Simulation summary

rhombohedral Ba<sub>6</sub>Y<sub>2</sub>W<sub>3</sub>O<sub>18</sub> [R-3m] | r²SCAN | r.m.s. amplitude of thermal vibration of O along the c-axis at T = 298 K 0.101 angstrom | u<sub>rms</sub>,⊥c(O, 298 K) 0.105 angstrom